DFT-r2SCAN gives GeMn2V [P4/mmm] an energy above the convex hull of 8 meV atom⁻¹, a cohesive energy of 3.99 eV atom⁻¹, a density of states at the Fermi energy of 0.45 per eV per atom, an unenhanced Sommerfeld coefficient γ of 4.24 mJ/(mol K²) and a ρ_calc of 6.88 g/cm^3.
DFT-r2SCAN gives O4Pd2Sc [I41/a] an energy above the convex hull of 33 meV atom⁻¹, a cohesive energy of 5.08 eV atom⁻¹, a density of states at the Fermi energy of 0.15 per eV per atom, an unenhanced Sommerfeld coefficient γ of 2.45 mJ/(mol K²) and a ρ_calc of 7.04 g/cm^3.
DFT-r2SCAN predicts that Tc2Tm [P63/mmc] has an energy above the convex hull of 0.0 meV atom⁻¹, a density of states at the Fermi energy of 1.11 per eV per atom, an unenhanced Sommerfeld coefficient γ of 7.83 mJ/(mol K²) and a ρ_calc of 11.33 g/cm^3.
DFT-r2SCAN predicts that BGaPt3 [R32] has an energy above the convex hull of 10 meV atom⁻¹, a cohesive energy of 5.66 eV atom⁻¹, a density of states at the Fermi energy of 0.23 per eV per atom, an unenhanced Sommerfeld coefficient γ of 2.70 mJ/(mol K²), a ρ_calc of 15.08 g/cm^3 and a formation enthalpy with spin-orbit coupling of -0.412 eV atom⁻¹.
DFT-r2SCAN gives Zr6Zn5Al [Immm] an energy above the convex hull of 34 meV atom⁻¹, a cohesive energy of 4.09 eV atom⁻¹, a density of states at the Fermi energy of 0.54 per eV per atom, an unenhanced Sommerfeld coefficient γ of 15.1 mJ/(mol K²) and a ρ_calc of 6.73 g/cm^3.
r2SCAN+rVV10 predicts that NbBS [R-3m] has an energy above the convex hull of 18 meV atom⁻¹, a cohesive energy of 6.44 eV atom⁻¹, a density of states at the Fermi energy of 0.19 per eV per atom, an unenhanced Sommerfeld coefficient γ of 1.38 mJ/(mol K²) and a ρ_calc of 5.33 g/cm^3.
r2SCAN+rVV10 predicts that PTe3Y4 [I4/mmm] has an energy above the convex hull of 79 meV atom⁻¹, a cohesive energy of 5.18 eV atom⁻¹, a density of states at the Fermi energy of 0.39 per eV per atom, an unenhanced Sommerfeld coefficient γ of 7.28 mJ/(mol K²), a ρ_calc of 5.80 g/cm^3 and a formation enthalpy with spin-orbit coupling of -1.624 eV atom⁻¹.
DFT-r2SCAN gives La6ScZn2 [C2/m] an energy above the convex hull of 38 meV atom⁻¹, a cohesive energy of 3.53 eV atom⁻¹, a density of states at the Fermi energy of 1.09 per eV per atom, an unenhanced Sommerfeld coefficient γ of 23.22 mJ/(mol K²) and a ρ_calc of 6.07 g/cm^3.